Calculated properties

compound	symmetry	functional	cell volume V (Z = 8) [Å³]
Cl<sub>2</sub>O	I4<sub>1</sub>/amd	r2SCAN+D4	521.0